DFT results

compound; symmetry; theory; ΔHf [eV atom⁻¹]
rhombohedral MgNiAl6Nb2V6O32; #146; r²SCAN+rVV10; -2.6
tetragonal Ba2Fe2OSe2F2; #139; PBEsol; -2.0